## YTl2BiSe4 (space group P2/m)
r²SCAN results
average bond length from Se to its 6 closest atoms: 3.116 Å